Ga2Al4AsBi5 in No. 156, at the lattice parameters of Ga2Al4AsSb5 by PBEsol -> Voigt–Reuss–Hill shear modulus 22.54 GPa, Young's modulus (Voigt–Reuss–Hill average) 60.54 GPa, C11 98.66 GPa, C12 51.99 GPa, C13 42.60 GPa, C33 106.0 GPa